[r2SCAN meta-GGA] ScMgZnAl [F-43m, cubic]: C_abs/V of a small sphere in water (400–700 nm) = 12 μm²/μm³, C_abs/V of a small sphere in water (700–1350 nm) = 6.8 μm²/μm³
[r2SCAN+rVV10] GaP (100) on Gd3BiO3 (100): work of separation (WoS) = 1.11 J m-2, shortest nearest-neighbour distance across the interface = 1.89 angstrom, interfacial dipole shift = 1.08 eV
[r2SCAN+rVV10] In3Se2S2 [R-3m, rhombohedral]: ΔH_f = -0.7 eV per atom
[r2SCAN+rVV10] FeRuS2 [P-4m2, tetragonal]: S-site V_zz = 3.03 ×10²¹ V/m², S quadrupolar asymmetry parameter η_Q = 0.54, S NQCC (absolute value) = 5.08 MHz, highest S NQR frequency = 2.66 MHz
[r2SCAN+U] VSiO(PO4)2 [P4/ncc, tetragonal], at 600 kelvin: lattice contribution to the thermal conductivity along a within one grain of size 100 nm = 2.1 W m⁻¹ K⁻¹, κ_L ∥ b (within one 100 nm grain) = 2.1 W m⁻¹ K⁻¹, κ_L along c in a single 100 nm grain = 1.9 W m⁻¹ K⁻¹
[r2SCAN meta-GGA] Ca2Rh2Sn3 [C2/m, monoclinic]: bare Drude plasma energy = 3.88 eV, smallest principal Drude plasma energy ħω_p = 3.45 eV, energy of the lowest plasmon mode = 13.32 eV, solar absorptance of an opaque sample = 48 %, luminous transmittance of a 10 nm thick film = 31 %, spectral width of the hyperbolic regime = 0.00 eV
[HSE06 hybrid DFT] AgCuTlInSe4 [I-4, tetragonal]: ΔH_f = -0.4 eV per atom
[r2SCAN meta-GGA] CeRu2SiC [Cmcm, orthorhombic]: net magnetic moment μ = 0.0 Bohr magnetons per atom